DFT results

HSE06 run on CaThV2O8 (I-4m2) finished: unit cell volume (24 atoms) = 339.4 Å³
BLYP run on BaBi2 (Fd-3m) finished: unit cell volume (Z = 8) = 963.0 Å³
r2SCAN run on K3Rh2 (P4/nmm) finished: unit cell volume = 428.7 Å³, number of atoms in the cell = 10
r2SCAN+rVV10 run on Hf(TeO3)F2 (P-1) finished: unit cell volume (Z = 2) = 170.7 Å³, volume per atom = 12.19 Å³
HSE06 run on MgNiHfTi3O10 (P2/m) finished: volume of the unit cell (32 atoms) = 375.7 Å³
SCAN+rVV10 run on SrCaC2O6 (R-3) finished: unit cell volume (hexagonal axes) = 393.3 Å³, number of formula units Z = 3
r2SCAN+U run on YAcFe2O6 (Cm) finished: cell volume V = 242.0 Å³, number of formula units Z = 2
HISS run on Sr2Y (R-3m) finished: unit cell volume (hexagonal axes, Z = 3) = 427.2 Å³